r2SCAN meta-GGA run on La3CoAl3Si2 (lanthanum cobalt aluminum silicide) (space group P-62m, no. 189) (remark: metallic, and in good metals electrons carry most of the heat) finished: electronic contribution to the thermal conductivity at 300 K (Wiedemann–Franz law) = 11 W m-1 K-1, B/G = 1.65, longitudinal sound velocity vL = 5.12 km s⁻¹, sound velocity vT (shear mode) = 2.96 km s⁻¹, Debye velocity = 3.29 km s⁻¹, characteristic Debye temperature Θ = 351 K, theoretical minimum κL = 0.79 W m-1 K-1
r2SCAN meta-GGA run on Zr-Al compound Zr2Al3 (space group P4/m, no. 83) (remark: metallic, and in good metals electrons carry most of the heat) finished: electronic contribution to the thermal conductivity at 300 K (Wiedemann–Franz law) = 22 W m-1 K-1, B/G = 1.40, longitudinal sound velocity vL = 6.65 km s⁻¹, sound velocity vT (shear mode) = 4.02 km s⁻¹, Debye velocity = 4.44 km s⁻¹, characteristic Debye temperature Θ = 500 K, theoretical minimum κL = 1.2 W m-1 K-1
r2SCAN meta-GGA run on La-Mg-Ga compound La2MgGa7 (space group P-4m2, no. 115) (remark: metallic, and in good metals electrons carry most of the heat) finished: electronic contribution to the thermal conductivity at 300 K (Wiedemann–Franz law) = 16 W m-1 K-1, B/G = 2.46, longitudinal sound velocity vL = 4.12 km s⁻¹, sound velocity vT (shear mode) = 2.12 km s⁻¹, Debye velocity = 2.37 km s⁻¹, characteristic Debye temperature Θ = 257 K, theoretical minimum κL = 0.62 W m-1 K-1
r2SCAN meta-GGA run on La-Cu-Ga-Al compound LaCuGaAl2 (space group Imm2, no. 44) (remark: metallic, and in good metals electrons carry most of the heat) finished: electronic contribution to the thermal conductivity at 300 K (Wiedemann–Franz law) = 43 W m-1 K-1, B/G = 1.56, longitudinal sound velocity vL = 5.32 km s⁻¹, sound velocity vT (shear mode) = 3.13 km s⁻¹, Debye velocity = 3.47 km s⁻¹, characteristic Debye temperature Θ = 384 K, theoretical minimum κL = 0.89 W m-1 K-1
r2SCAN meta-GGA run on Ba-Pt-Ga compound BaPt3Ga2 (space group P6/mmm, no. 191) (remark: metallic, and in good metals electrons carry most of the heat) finished: PBEsol Wiedemann-Franz electronic thermal conductivity κel at 300 K = 57 W m-1 K-1, B/G = 2.29, longitudinal sound velocity vL = 4.06 km s⁻¹, sound velocity vT (shear mode) = 2.13 km s⁻¹, Debye velocity = 2.39 km s⁻¹, characteristic Debye temperature Θ = 266 K, theoretical minimum κL = 0.65 W m-1 K-1
r2SCAN meta-GGA run on Ti4GeSi3 (space group P21/m, no. 11), absolute temperature 300 K (remark: metallic, and in good metals electrons carry most of the heat; the lattice part leaves out scattering by electrons, so may be too high) finished: electronic contribution to the thermal conductivity at 300 K (Wiedemann–Franz law) = 29 W m-1 K-1, lattice thermal conductivity = 18 W m-1 K-1, κL (isotopically pure) = 19 W m-1 K-1, κph with boundary scattering for 100 nm grains = 9.7 W m-1 K-1, phonon thermal diffusivity = 7.4 mm²/s, constant-volume heat capacity = 2.37 MJ/(m³ K), heat-capacity-weighted anharmonic linewidth-to-frequency ratio in percent = 0.45
r²SCAN+rVV10 run on Ba2CuAuP2 (barium copper gold phosphide) (space group P-6m2, no. 187) (remark: metallic, and in good metals electrons carry most of the heat) finished: PBEsol Wiedemann-Franz electronic thermal conductivity κel at 300 K = 14 W m-1 K-1, B/G = 1.80, longitudinal sound velocity vL = 4.15 km s⁻¹, sound velocity vT (shear mode) = 2.34 km s⁻¹, Debye velocity = 2.61 km s⁻¹, characteristic Debye temperature Θ = 268 K, theoretical minimum κL = 0.59 W m-1 K-1
r2SCAN meta-GGA run on Ca2NiAuN (calcium nickel gold nitride) (space group P4/mmm, no. 123) (remark: metallic, and in good metals electrons carry most of the heat) finished: electronic contribution to the thermal conductivity at 300 K (Wiedemann–Franz law) = 45 W m-1 K-1, B/G = 1.93, longitudinal sound velocity vL = 4.69 km s⁻¹, sound velocity vT (shear mode) = 2.60 km s⁻¹, Debye velocity = 2.89 km s⁻¹, characteristic Debye temperature Θ = 330 K, theoretical minimum κL = 0.80 W m-1 K-1